PBEsol run on ordered Ga0.5Al0.5Sb [#156] finished: lowest optical phonon at the zone centre (negative if imaginary) = 40.68 cm⁻¹, mean lattice thermal conductivity at 300 K = 25.32 W/(m K), lattice thermal conductivity across the c axis at 300 K = 27.21 W/(m K), lattice thermal conductivity along the c axis at 300 K = 21.54 W/(m K), mean lattice thermal conductivity at 300 K with a single isotope of each element = 25.80 W/(m K)
r2SCAN+rVV10 run on CsScSn2O6 [#10] finished: bulk modulus = 66 GPa
r2SCAN+rVV10 run on vacancy-ordered double perovskite Rb2ZrCl6 [Fm-3m] finished: density = 3.10 g/cm³, energy above competing phases = -133 meV/atom, cohesive energy = 4.07 eV/atom; vs experiment: density 2.94 g/cm³ (298 K)
HSE06 run on Ge2SeSF4 [#44] finished: theoretical band gap = 0.58 eV